With PBEsol+DMFT, we obtain for rhombohedral ZnAu<sub>2</sub>PdY<sub>4</sub> (R-3m) (+2% uniaxial strain parallel to [11-20]) a γ of 9.888 mJ/(mol K²). With PBEsol+DMFT, we obtain for trigonal GaMnInH<sub>6</sub> (P312) a γ of 38.502 mJ/(mol K²). With PBEsol+DMFT, we obtain for monoclinic NbTa<sub>3</sub>N<sub>5</sub> (Cm) a γ of 3.726 mJ/(mol K²). Calculations on Ta2Mo3 (I4/mmm) with PBEsol+DMFT yield a γ of 7.245 mJ/(mol K²).